Computed values

## SbAsTeSe2 [R3m], 121Sb Mössbauer spectrum
r2SCAN+rVV10 results
δ(Sb) relative to InSb: -7.12 mm/s
Sb Mössbauer quadrupole coupling constant e²qQ: 0.04 mm/s
Vzz at the Sb nucleus: -0.083 ×10²¹ V/m²
asymmetry parameter of the electric field gradient at Sb: 0.00

## Rb2SbB3O8 [P21/c, #14], 121Sb Mössbauer spectrum
r²SCAN results
δ(Sb) relative to InSb: 8.69 mm/s
Sb Mössbauer quadrupole coupling constant e²qQ: 6.18 mm/s
Vzz at the Sb nucleus: -14.1 ×10²¹ V/m²
asymmetry parameter of the electric field gradient at Sb: 0.25

## LiTl2SbS4 [I-4, #82], 121Sb Mössbauer spectrum
r2SCAN+rVV10 results
δ(Sb) relative to InSb: 2.54 mm/s
Sb Mössbauer quadrupole coupling constant e²qQ: -1.03 mm/s
Vzz at the Sb nucleus: 2.35 ×10²¹ V/m²
asymmetry parameter of the electric field gradient at Sb: 0.00

## Hf5RhSb2 [I4/mcm, #140], 121Sb Mössbauer spectrum
r²SCAN results
δ(Sb) relative to InSb: 2.32 mm/s
Sb Mössbauer quadrupole coupling constant e²qQ: -6.61 mm/s
Vzz at the Sb nucleus: 15.1 ×10²¹ V/m²
asymmetry parameter of the electric field gradient at Sb: 0.62

## Sc4SbTe3 [Cmmm], 121Sb Mössbauer spectrum
r2SCAN+rVV10 results
δ(Sb) relative to InSb: 1.68 mm/s
Sb Mössbauer quadrupole coupling constant e²qQ: -0.21 mm/s
Vzz at the Sb nucleus: 0.47 ×10²¹ V/m²
asymmetry parameter of the electric field gradient at Sb: 0.12

## Pd6SbTe2 [I4mm, #107], 121Sb Mössbauer spectrum
r²SCAN results
δ(Sb) relative to InSb: 1.04 mm/s
Sb Mössbauer quadrupole coupling constant e²qQ: 0.05 mm/s
Vzz at the Sb nucleus: -0.121 ×10²¹ V/m²
asymmetry parameter of the electric field gradient at Sb: 0.00

## SnSbF6 [Fm-3m], 121Sb Mössbauer spectrum
r²SCAN results
δ(Sb) relative to InSb: -11.27 mm/s
Sb Mössbauer quadrupole coupling constant e²qQ: 0.00 mm/s

## K2LiTlSb2 [Ibam, #72], 121Sb Mössbauer spectrum
r2SCAN+rVV10 results
δ(Sb) relative to InSb: 0.18 mm/s
Sb Mössbauer quadrupole coupling constant e²qQ: 12.64 mm/s
Vzz at the Sb nucleus: -28.8 ×10²¹ V/m²
asymmetry parameter of the electric field gradient at Sb: 0.21

## AcSbF8 [P21/m, #11], 121Sb Mössbauer spectrum
r²SCAN results
δ(Sb) relative to InSb: 10.07 mm/s
Sb Mössbauer quadrupole coupling constant e²qQ: 2.60 mm/s
Vzz at the Sb nucleus: -5.92 ×10²¹ V/m²
asymmetry parameter of the electric field gradient at Sb: 0.23

## Y2Rh4Ge3Sb [P-4m2], 121Sb Mössbauer spectrum
r²SCAN results
δ(Sb) relative to InSb: 2.20 mm/s
Sb Mössbauer quadrupole coupling constant e²qQ: 6.13 mm/s
Vzz at the Sb nucleus: -14.0 ×10²¹ V/m²
asymmetry parameter of the electric field gradient at Sb: 0.00

## Ca3SbTe [Cmce, #64], 121Sb Mössbauer spectrum
r2SCAN+rVV10 results
δ(Sb) relative to InSb: 1.53 mm/s
Sb Mössbauer quadrupole coupling constant e²qQ: -3.45 mm/s
Vzz at the Sb nucleus: 7.88 ×10²¹ V/m²
asymmetry parameter of the electric field gradient at Sb: 0.09

## CoPdSb [P4/nmm, #129], 121Sb Mössbauer spectrum
r²SCAN results
δ(Sb) relative to InSb: 1.87 mm/s
Sb Mössbauer quadrupole coupling constant e²qQ: 3.36 mm/s
Vzz at the Sb nucleus: -7.67 ×10²¹ V/m²
asymmetry parameter of the electric field gradient at Sb: 0.00

## Pb2TmSbO6 [C2/c, #15], 121Sb Mössbauer spectrum
r²SCAN results
δ(Sb) relative to InSb: 8.36 mm/s
Sb Mössbauer quadrupole coupling constant e²qQ: -1.39 mm/s
Vzz at the Sb nucleus: 3.17 ×10²¹ V/m²
asymmetry parameter of the electric field gradient at Sb: 0.31

## Bi3Sb [R3m, #160], 121Sb Mössbauer spectrum
r2SCAN+rVV10 results
δ(Sb) relative to InSb: -2.34 mm/s
Sb Mössbauer quadrupole coupling constant e²qQ: 2.64 mm/s
Vzz at the Sb nucleus: -6.01 ×10²¹ V/m²
asymmetry parameter of the electric field gradient at Sb: 0.00

## CdPtSbO6 [P-31c, #163], 121Sb Mössbauer spectrum
r²SCAN results
δ(Sb) relative to InSb: 6.71 mm/s
Sb Mössbauer quadrupole coupling constant e²qQ: -3.37 mm/s
Vzz at the Sb nucleus: 7.69 ×10²¹ V/m²
asymmetry parameter of the electric field gradient at Sb: 0.00

## AcRhSbO6 [P-31c, #163], 121Sb Mössbauer spectrum
r²SCAN results
δ(Sb) relative to InSb: 6.96 mm/s

## Zr3SbN [Cmcm, #63], 121Sb Mössbauer spectrum
r²SCAN results
δ(Sb) relative to InSb: 2.15 mm/s
Sb Mössbauer quadrupole coupling constant e²qQ: -1.95 mm/s
Vzz at the Sb nucleus: 4.44 ×10²¹ V/m²
asymmetry parameter of the electric field gradient at Sb: 0.29

## NiSb3 [Im-3], 121Sb Mössbauer spectrum
r²SCAN results
δ(Sb) relative to InSb: -1.57 mm/s
Sb Mössbauer quadrupole coupling constant e²qQ: 4.40 mm/s
Vzz at the Sb nucleus: -10.0 ×10²¹ V/m²
asymmetry parameter of the electric field gradient at Sb: 0.85

## Mg2SbSe [R-3m, #166], 121Sb Mössbauer spectrum
r²SCAN results
δ(Sb) relative to InSb: -0.50 mm/s
Sb Mössbauer quadrupole coupling constant e²qQ: 11.29 mm/s
Vzz at the Sb nucleus: -25.8 ×10²¹ V/m²
asymmetry parameter of the electric field gradient at Sb: 0.00